[r²SCAN] LaMgIn2 intermetallic [#123]: magnitude of e²qQ/h at the Mg site = 2.58 MHz, highest pure quadrupole resonance frequency of magnesium = 0.774 MHz, main component V_zz of the EFG tensor at In = 12.1 ×10²¹ V/m², asymmetry parameter of the electric field gradient at In = 0.81, magnitude of e²qQ/h at the In site = 227 MHz, highest pure quadrupole resonance frequency of indium = 35.7 MHz
[r2SCAN+rVV10] HfO0.148Se1.852 [#164], random alloy (remark: The cell didn't keep the structure that is given, since its atoms moved up to 0.9 Å from their sites, so its values are those of a distorted form): heat of mixing = 15.6 meV per atom, mixing enthalpy interaction parameter = 0.340 eV per shared site, volumetric mass density = 7.30 g/cm³, relative volume deviation from Vegard's law = 2.4 %
[r2SCAN+U and HSE06] yttrium cobalt fluoride (Y2CoF8) [#12]: maximum polar-mode LO frequency ω_LO = 653 cm^-1
[HSE06 + SOC] lanthanum dititanate [#12], holes: Seebeck coefficient S at T = 600 K and doping concentration 1e+18 cm⁻³ = 788 uV/K, Seebeck coefficient S at T = 600 K and doping concentration 1e+19 cm⁻³ = 590 uV/K, Seebeck coefficient S at T = 600 K and doping concentration 1e+20 cm⁻³ = 393 uV/K, Seebeck coefficient S at T = 600 K and doping concentration 1e+21 cm⁻³ = 204 uV/K
[r²SCAN] O6 Ra1 Te2 [#63]: electron effective mass = 1.10 m_e
[PBEsol+DMFT at 600 K] strontium niobium oxide (Sr7Nb5O18) [#14], double counting: following, bands: pbesol, kelvin: 600: magnetic-ion share of the DMFT DOS at the gap edge where that share is smaller (0 if gapless or if a wide band sets the gap) = 0.00 %
[r2SCAN with HSE06 band edges] niobium palladium selenide (Nb2Pd3Se8) [#55], Pd-on-Nb antisite defect, at the chemical potential limit most favorable to the defect: formation energy at the VBM for charge state +1 = 1.53 eV, formation energy at the VBM for charge state 0 = 1.71 eV, formation energy at the VBM for charge state -1 = 2.44 eV, formation energy at the VBM for charge state -2 = 3.67 eV, formation energy at the VBM for charge state -3 = 5.01 eV
[r2SCAN+rVV10 with HSE06 band edges] GeSe(001)/NdGaO3(100) (remark: 4f levels left out): band offset VBM(GeSe) − VBM(NdGaO3) = 2.77 eV, band offset CBM(GeSe) − CBM(NdGaO3) = -1.57 eV
[PBEsol+DMFT at 600 K with no U on the anions, paramagnetic, at long wavelengths] Al4 Fe2 O18 Si5 [#66]: DMFT refractive index n in the long-wavelength limit = 1.598; vs experiment: refractive index 1.57 (sekaninaite, orthorhombic, at 589 nm)
[r²SCAN] strontium chromium ruthenium oxide (Sr2CrRuO6) [#148]: E_form = -2.44 eV per atom
[r²SCAN] Lu2PoO2 [I4/mmm]: average Bader volume of Lu = 13.5 Å3, average Bader volume of Po = 41.2 Å3, average Bader volume of O = 12.7 Å3
[AFQMC] cubic perovskite potassium metaniobate, pressurized to 16 GPa: B_0 = 264 GPa; vs experiment: KNbO3 (orthorhombic, Amm2): bulk modulus 143 GPa (300 K, isothermal, Murnaghan fit to 12 GPa, high-pressure X-ray diffraction)
[r²SCAN] As1 Ni2 Si1 [#61]: E_form = -0.38 eV per atom
[r2SCAN + SOC] HfVSe4 [C2/m]: spin magnetization μ₀M = 0.10 T
[r²SCAN] lutetium scandium aluminum oxide (LuScAl2O6) [#146] (remark: doubtful): electron effective mass = 3.98 m_e
[r2SCAN+U] BaGa3Cr9O19 [P63mc]: E above hull = 0.0 meV per atom, volumetric mass density = 5.54 g/cm³